PBEsol+DMFT at 600 K, paramagnetic predicts that V2AcCaO6 (space group Pmn21) has a mass enhancement m*/m from DFT+DMFT of 2.6, a coefficient of the T-linear electronic heat capacity per formula unit in DMFT of 30.1 mJ/(mol K²), a largest DMFT instantaneous local moment m_inst along the spin quantisation axis of 1.78 μ_B, a largest long-lived local moment of the paramagnet along a single axis from dynamical mean-field theory of 1.0 μ_B and a gap in the paramagnetic DMFT spectral function of 0.0 eV.
PBEsol+DMFT at 600 K, paramagnetic predicts that cubic perovskite lanthanum titanium trioxide has a mass enhancement m*/m from DFT+DMFT of 1.4, a coefficient of the T-linear electronic heat capacity per formula unit in DMFT of 7.1 mJ/(mol K²), a largest DMFT instantaneous local moment m_inst along the spin quantisation axis of 1.31 μ_B, a largest long-lived local moment of the paramagnet along a single axis from dynamical mean-field theory of 0.2 μ_B and a gap in the paramagnetic DMFT spectral function of 0.0 eV. In experiments on LaTiO3 (perovskite), the band gap is 0.2 eV (Mott insulator).
PBEsol+DMFT at 600 K with a fixed double counting, paramagnetic predicts that CoK2O3 (space group Cmcm) (double counting: fixed, kelvin: 600) has a mass enhancement m*/m from DFT+DMFT of 4.1, a coefficient of the T-linear electronic heat capacity per formula unit in DMFT of 42.6 mJ/(mol K²), a largest long-lived local moment of the paramagnet along a single axis from dynamical mean-field theory of 1.3 μ_B and a largest DMFT instantaneous local moment m_inst along the spin quantisation axis of 1.82 μ_B.
PBEsol+DMFT at 600 K, paramagnetic gives Ti3YBa2O8 (space group P4/mmm) a mass enhancement m*/m from DFT+DMFT of 1.4, a coefficient of the T-linear electronic heat capacity per formula unit in DMFT of 15.3 mJ/(mol K²), a largest DMFT instantaneous local moment m_inst along the spin quantisation axis of 1.40 μ_B, a largest long-lived local moment of the paramagnet along a single axis from dynamical mean-field theory of 0.3 μ_B and a gap in the paramagnetic DMFT spectral function of 0.0 eV.